compound	symmetry	system	method	remark	result
V₄S₉Br₄	P4/nmm	-	r²SCAN+rVV10	-	√⟨u²⟩ per Cartesian component for V at 298 K 0.113 Å; √⟨u²⟩ per Cartesian component for S at 298 K 0.136 Å; √⟨u²⟩ per Cartesian component for Br at 298 K 0.132 Å
CaLa₃Au₂	Pmc2₁	-	DFT-r2SCAN	-	electric field gradient V_zz at Ca -0.64 ×10²¹ V/m²; quadrupole asymmetry parameter for calcium 0.01; magnitude of the Ca quadrupole coupling constant 0.634 MHz; frequency of the uppermost Ca NQR line 0.136 MHz
Zr₅IrZn₄	P4/mmm	-	DFT-r2SCAN	-	σ_abs/V for a small spherical nanoparticle in water at λ = 400–700 nm 15 μm²/μm³; σ_abs/V for a small spherical nanoparticle in water at λ = 700–1350 nm 4.6 μm²/μm³
Cs₂Mn₃CrF₁₂	R3̄m	-	DFT-HSE06	-	theoretical spin-resolved band gap (one channel) 9.02 eV
zincblende indium phosphide	F4̄3m	complex formed by a vacant In site and substitutional Sn on the In site (Va(In)–Sn(In))	DFT-HSE06	Sn_In–v_In can rearrange into a lower defect	(-1/-2) CTL above the VBM 0.71 eV; (-1/-2) CTL below the CBM 0.64 eV
CaIrGa₃Al	Pmma	-	DFT-r2SCAN	-	bulk resistivity times mean free path along the axis where the product is largest 31.7 ×10⁻¹⁶ Ω m²
NaPbCuF₆	P312	-	DFT-r2SCAN	-	energy above the hull (EAH) 31 meV/atom; cohesive energy of the solid 3.75 eV per atom; density 5.18 g/cc; spin-orbit-corrected formation energy per atom -2.256 eV per atom
YSb₃S₆	P2₁/m	-	phonons at Γ and the response to a field (r²SCAN+rVV10)	-	relative permittivity ε_r (static, AMSET input) 36.0; effective POP energy 24 meV
CuAs₃O₈	C2/m	-	DFT-r2SCAN	-	electron effective mass 0.75 m_e
Gd2Mn2O7	Fd-3m	-	DFT-r2SCAN	-	magnetization M 1.82 μB/atom
half-Heusler TiIrAs	F4̄3m	+1% equibiaxial strain in (001), other strain components zero	DFT-r2SCAN	-	theoretical lowest direct bandgap 0.941 eV
SrSiTeO₆	P312	absolute temperature 600 K	DFT-r2SCAN	-	κ_L along a in a single 100 nm grain 4.9 W/(m·K); lattice thermal conductivity κ_L of an individual 100 nm crystallite along the b axis 4.9 W/(m·K); lattice thermal conductivity along the c axis within a single 100 nm grain 2.3 W/(m·K)